Simulation summary

Formula  Symmetry  Theory  Result
Pb4Si7C  P3m1  DFT-PBEsol  cell volume V 292.0 Å³; number of formula units Z 1
Ge$_4$K$_2$S$_5$Se$_4$  P1  DFT (r2SCAN)  cell volume V 407.1 Å³; number of atoms in the cell 15
S$_4$Sn$_3$Zn  R$\bar{3}$m  hybrid DFT (HSE06)  cell volume V (hexagonal axes) 537.6 Å³; number of formula units Z 3
Ag$_3$GaMg$_2$  Cmmm  DFT (r2SCAN)  cell volume V (Z = 2) 209.2 Å³
CoNiO$_5$Sn  P$\bar{1}$  r2SCAN+U+rVV10  cell volume V 201.0 Å³; number of formula units Z 2
ReVB2  Amm2  r2SCAN+rVV10  cell volume V (8 atoms) 74.83 Å³; volume per atom 9.354 Å³
GeO$_4$Ti  I4$_1$/a  CHGNet 0.3.0+D3(BJ) (machine-learned potential)  cell volume V (Z = 4) 234.6 Å³
MoSe$_8$W$_3$  Pmm2  rev-vdW-DF2  cell volume V (12 atoms) 247.1 Å³; volume per atom 20.59 Å³
Ga$_4$PdSc  Cmcm  DFT (r2SCAN)  cell volume V 408.7 Å³; number of formula units Z 4
Bi$_2$Pd$_2$SrTi  R3m  DFT (r2SCAN)  cell volume V (hexagonal axes) 448.6 Å³; number of formula units Z 3
AcAl$_4$  Imma  DFT (r2SCAN)  cell volume V (20 atoms) 449.6 Å³
RhTi  Cmcm  r2SCAN+SOC  cell volume V 235.5 Å³; number of atoms in the cell 16
Zr2ZnGa2  P4/mbm  DFT (r2SCAN)  cell volume V 181.1 Å³; number of atoms in the cell 10; volume per atom 18.11 Å³
rhombohedral polonium  -  SG4  cell volume V (hexagonal axes) 105.3 Å³; number of atoms in the cell 3; volume per atom 35.12 Å³
D019 MoRh$_3$  P6$_3$/mmc  DFT (r2SCAN)  cell volume V 112.0 Å³; number of formula units Z 2
tantalum pentoxide (Ta$_2$O$_5$)  Cmmm  DFT (LDA)  cell volume V (Z = 2) 190.4 Å³